Calculated properties

Task: estimate the r2SCAN result for Au2Zn3 in No. 164.
Answer: maximum ρλ over the transport axes 10.7 ×10⁻¹⁶ Ω m²

Task: estimate the r2SCAN result for the (210) face of BaPdGe in No. 198.
Answer: surface energy 0.8 J/m^2